Sc-Ni-Li compound ScNi₄Li [No. 216]
functional: PBEsol+DMFT
Sommerfeld constant: 20.802 mJ/(mol K²)

NbTa3 [P42/mmc]
functional: PBEsol+DMFT
Sommerfeld constant: 8.244 mJ/(mol K²)

Mg-Zr-Ti compound Mg₂ZrTi, (110) film, about 8 Å thick, with Li for the outermost Mg
functional: PBEsol+DMFT
Sommerfeld constant: 17.172 mJ/(mol K²)

Sc4RhAu2Ga [R-3m], at 6 GPa
functional: PBEsol+DMFT
Sommerfeld constant: 11.928 mJ/(mol K²)

LaTiAlGe2 [I-4m2]
functional: PBEsol+DMFT
Sommerfeld constant: 9.010 mJ/(mol K²)

hafnium nickel zinc germanide (HfNi₄Zn₂Ge) [No. 123]
functional: PBEsol+DMFT
Sommerfeld constant: 11.848 mJ/(mol K²)

barium ruthenium rhodium germanide (Ba₂RuRhGe₂) [No. 115]
functional: PBEsol+DMFT
Sommerfeld constant: 8.574 mJ/(mol K²)

NbAsSe [No. 71]
functional: PBEsol+DMFT
Sommerfeld constant: 4.419 mJ/(mol K²)

IrRh3 [Pm-3m]
functional: PBEsol+DMFT
Sommerfeld constant: 13.400 mJ/(mol K²)

SnVSe₃Te [No. 6], on the lattice of VPtSe3Te
functional: PBEsol+DMFT
Sommerfeld constant: 34.386 mJ/(mol K²)

titanium indium oxide (Ti₆In₂O) [No. 164]
functional: PBEsol+DMFT
Sommerfeld constant: 31.320 mJ/(mol K²)

V-Mo compound V₁₀Mo [No. 12]
functional: PBEsol+DMFT
Sommerfeld constant: 53.50 mJ/(mol K²)

CuAl2-type NiZr₂
functional: PBEsol+DMFT
Sommerfeld constant: 8.292 mJ/(mol K²)
expt.: Sommerfeld coefficient = 14.55 mJ/(mol K²) (CuAl2 type)

PtCo2NiGe2 [Pmm2]
functional: PBEsol+DMFT
Sommerfeld constant: 27.336 mJ/(mol K²)

TiFe3Al2 [P4/mmm]
functional: PBEsol+DMFT
Sommerfeld constant: 30.396 mJ/(mol K²)

Pd-Mg compound Pd₃Mg [No. 139]
functional: PBEsol+DMFT
Sommerfeld constant: 4.820 mJ/(mol K²)

nickel germanide (Ni₇Ge) [No. 225], +1.2% biaxial strain in the (001) plane
functional: PBEsol+DMFT
Sommerfeld constant: 81.84 mJ/(mol K²)

hafnium nickel silicide (HfNi₂Si₂) [No. 139], at 10 GPa
functional: PBEsol+DMFT
Sommerfeld constant: 5.575 mJ/(mol K²)

tantalum manganese silicide (TaMn₂Si) [No. 225]
functional: PBEsol+DMFT
Sommerfeld constant: 14.340 mJ/(mol K²)

cobalt silicide (Co₃Si) [No. 194], +1.5% uniaxial strain along [1-100]
functional: PBEsol+DMFT
Sommerfeld constant: 19.800 mJ/(mol K²)

Pd-In compound Pd₃In [No. 221], +1.6% uniaxial strain along [111]
functional: PBEsol+DMFT
Sommerfeld constant: 4.748 mJ/(mol K²)

AgTi₄SiN₂ [No. 187]
functional: PBEsol+DMFT
Sommerfeld constant: 10.408 mJ/(mol K²)

Nb-Ta-Co-Cu compound NbTa₃Co₇Cu [No. 156]
functional: PBEsol+DMFT
Sommerfeld constant: 64.84 mJ/(mol K²)

gadolinium manganese iron silicide (Gd₄MnFe₃Si₄) [No. 121]
functional: PBEsol+DMFT
Sommerfeld constant: 61.31 mJ/(mol K²)

tantalum tungsten titanium carbide (Ta₂WTiC₄) [No. 119], (100) surface plane, 4.4 Å film
functional: PBEsol+DMFT
Sommerfeld constant: 6.808 mJ/(mol K²)

lanthanum nickel sulfide (La₂NiS) [No. 63], (001) surface plane, 4.1 Å film
functional: PBEsol+DMFT
remark: doubtful: the k-mesh, or the interpolation on it, may be too coarse
Sommerfeld constant: 6.700 mJ/(mol K²)

W-Pd-Pt compound WPdPt [No. 63], +3.6% biaxial strain in the (100) plane
functional: PBEsol+DMFT
Sommerfeld constant: 4.821 mJ/(mol K²)

Co-Pt-Cu compound CoPtCu₅ [No. 160]
functional: PBEsol+DMFT
Sommerfeld constant: 46.564 mJ/(mol K²)

Mg-Co-Al compound MgCo₃Al₂ [No. 123]
functional: PBEsol+DMFT
Sommerfeld constant: 7.032 mJ/(mol K²)

TiGeSi [No. 44]
functional: PBEsol+DMFT
Sommerfeld constant: 3.855 mJ/(mol K²)

monoclinic molybdenum ditelluride (MoTe2), at 1 GPa
functional: PBEsol+DMFT
Sommerfeld constant: 3.309 mJ/(mol K²)

Co2PtNi8 [C2/m]
functional: PBEsol+DMFT
Sommerfeld constant: 226.7 mJ/(mol K²)